Computed values

CuSn2 [Pnma] by r2SCAN meta-GGA => Fermi-level DOS projected onto Cu 3d orbitals (per eV per Cu atom) 0.088, Fermi-level DOS projected onto Sn 5s orbitals (per eV per Sn atom) 0.095, Fermi-level DOS projected onto Sn 5p orbitals (per eV per Sn atom) 0.36
BaIn(AsO4)2 [C2/m] by r2SCAN meta-GGA => Fermi-level DOS projected onto Ba 5d orbitals (per eV per Ba atom) 0.015, Fermi-level DOS projected onto In 5s orbitals (per eV per In atom) 0.001, Fermi-level DOS projected onto In 5p orbitals (per eV per In atom) 0.007, Fermi-level DOS projected onto As 4s orbitals (per eV per As atom) 0.00, Fermi-level DOS projected onto As 4p orbitals (per eV per As atom) 0.007, Fermi-level DOS projected onto O 2p orbitals (per eV per O atom) 0.53
Na₂ZrSnSe₄ [#10] by r²SCAN+rVV10 => Fermi-level DOS projected onto Zr 4d orbitals (per eV per Zr atom) 0.40, Fermi-level DOS projected onto Sn 5s orbitals (per eV per Sn atom) 0.057, Fermi-level DOS projected onto Sn 5p orbitals (per eV per Sn atom) 0.003, Fermi-level DOS projected onto Se 4p orbitals (per eV per Se atom) 0.037
Cu₃CrF₈ [#5] by r²SCAN+U => Fermi-level DOS projected onto Cu 3d orbitals (per eV per Cu atom) 0.63, Fermi-level DOS projected onto Cr 3d orbitals (per eV per Cr atom) 0.008, Fermi-level DOS projected onto F 2p orbitals (per eV per F atom) 0.030
Rb₂MgGaSb₂ [#72] by r²SCAN+rVV10 => Fermi-level DOS projected onto Ga 4s orbitals (per eV per Ga atom) 0.24, Fermi-level DOS projected onto Ga 4p orbitals (per eV per Ga atom) 0.056, Fermi-level DOS projected onto Sb 5s orbitals (per eV per Sb atom) 0.005, Fermi-level DOS projected onto Sb 5p orbitals (per eV per Sb atom) 0.15
CrPd₅Pt₂ [#55] by r2SCAN meta-GGA => Fermi-level DOS projected onto Cr 3d orbitals (per eV per Cr atom) 1.42, Fermi-level DOS projected onto Pd 4d orbitals (per eV per Pd atom) 1.23, Fermi-level DOS projected onto Pt 5d orbitals (per eV per Pt atom) 1.35
Cs₃Ag₂PbF₉ [#164] by r2SCAN meta-GGA => Fermi-level DOS projected onto Ag 4d orbitals (per eV per Ag atom) 0.99, Fermi-level DOS projected onto Pb 6s orbitals (per eV per Pb atom) 0.31, Fermi-level DOS projected onto Pb 6p orbitals (per eV per Pb atom) 0.029, Fermi-level DOS projected onto F 2p orbitals (per eV per F atom) 0.18
SrAg₂Al [#166] by r2SCAN meta-GGA => Fermi-level DOS projected onto Sr 4d orbitals (per eV per Sr atom) 0.49, Fermi-level DOS projected onto Ag 4d orbitals (per eV per Ag atom) 0.070, Fermi-level DOS projected onto Al 3p orbitals (per eV per Al atom) 0.92